Computed values

Formula & Symmetry & Functional & Remark & Result \\
\hline
InAlTe2 & Cm & rVV10 & - & volume of the unit cell (16 atoms) 524.0 Å³ \\
YNiGa & Pnma & r²SCAN & - & volume of the unit cell 213.7 Å³; number of formula units Z 4; volume per atom 17.81 Å³ \\
CsTlSiCl5Br & Imm2 & r²SCAN & - & volume of the unit cell 517.2 Å³; number of formula units Z 2; volume per atom 28.73 Å³ \\
AgAsSe2 & R-3m & vdW-DF3-opt2 & - & volume of the unit cell (hexagonal axes) 255.6 Å³; number of atoms in the cell 12; volume per atom 21.30 Å³ \\
C6H18N8O6Te2 & P-1 & rVV10 & doubtful: two programs disagree under rVV10 & volume of the unit cell 395.8 Å³; number of atoms in the cell 40 \\
Pd2InAl & P4/mmm & PBEsol & - & volume of the unit cell 62.46 Å³; number of atoms in the cell 4 \\
LiAlSi & P4/nmm & PBEsol & - & volume of the unit cell (6 atoms) 104.6 Å³ \\
Tb10In3Bi3 & P-62m & r2SCAN+rVV10 & - & volume of the unit cell (Z = 1) 465.0 Å³ \\
CuZn2AlS4 & I-42m & PET-MAD-S 1.6 (machine-learned potential) & - & volume of the unit cell (16 atoms) 304.0 Å³ \\
NaAuCdS2 & P3m1 & r²SCAN & - & volume of the unit cell 111.6 Å³; number of atoms in the cell 5 \\
NiB & Cmcm & r²SCAN & - & volume of the unit cell (8 atoms) 63.20 Å³ \\
antifluorite dilithium telluride & - & PET-MAD-S 1.6 (machine-learned potential) & - & volume of the unit cell (Z = 4) 274.0 Å³ \\
TlPbBr3 & R3c & r²SCAN & - & volume of the unit cell (hexagonal axes, 30 atoms) 1163 Å³ \\
orthorhombic chromium orthovanadate & Cmcm & PBE & - & volume of the unit cell 285.0 Å³; number of atoms in the cell 24 \\
WAlS4 & C2/m & PET-MAD-S 1.6 (machine-learned potential) & - & volume of the unit cell 452.7 Å³; number of atoms in the cell 24 \\
Ag2HgSiTe4 & I-42m & LDA & - & volume of the unit cell 482.8 Å³; number of formula units Z 2; volume per atom 30.18 Å³ \\
SiGe & Imm2 & PBEsol & - & volume of the unit cell 257.8 Å³; number of formula units Z 6; volume per atom 21.49 Å³ \\
Ni3Be2Si2 & R-3m & PBEsol & - & volume of the unit cell (hexagonal axes, Z = 3) 218.4 Å³; volume per atom 10.40 Å³ \\
C49 TiSi2 & Cmcm & PET-MAD-S 1.6 (machine-learned potential) & - & volume of the unit cell (12 atoms) 169.5 Å³ \\
potassium vanadium trioxide & Pbcm & r²SCAN & - & volume of the unit cell 313.4 Å³; number of atoms in the cell 20; volume per atom 15.67 Å³ \\
Th2RuBr2 & R-3m & r2SCAN+rVV10 & - & volume of the unit cell (hexagonal axes, 15 atoms) 445.5 Å³ \\
Rb2SrCeS4 & P2/m & r2SCAN+rVV10 & - & volume of the unit cell (8 atoms) 235.3 Å³; volume per atom 29.41 Å³ \\
zirconium titanate & P2/c & PBEsol & - & volume of the unit cell 153.3 Å³; number of atoms in the cell 12 \\
YAlGaN3 & Cc & PBEsol & - & volume of the unit cell 305.3 Å³; number of atoms in the cell 24; volume per atom 12.72 Å³ \\
Cu2ZnTiSe4 & I-42m & vdW-DF-cx & - & volume of the unit cell (16 atoms) 358.0 Å³ \\
TlAgSnBr6 & P-31c & r2SCAN+rVV10 & - & volume of the unit cell (18 atoms) 600.1 Å³ \\
CoPO & P2_13 & HSE06 & - & volume of the unit cell 124.0 Å³; number of formula units Z 4; volume per atom 10.33 Å³ \\
IrCo5Al6 & Cmmm & BEEF-vdW & - & volume of the unit cell (Z = 2) 289.4 Å³ \\
LaCoSb & I41md & r²SCAN & - & volume of the unit cell (12 atoms) 284.6 Å³; volume per atom 23.72 Å³ \\
AgGaOS & Pmm2 & PBEsol & - & volume of the unit cell 67.57 Å³; number of formula units Z 1 \\
Y2CuSi2 & C2/m & r²SCAN & - & volume of the unit cell (20 atoms) 387.4 Å³ \\
CaAl5P3 & P2_1/m & r²SCAN & - & volume of the unit cell 1473 Å³; number of atoms in the cell 72 \\